Calculated properties

Calculations on ZnMgO2 [No. 156] with Slack's formula on r2SCAN's elastic constants yield a κ_lat at room temperature from Slack's equation of 7.0 W/(m·K).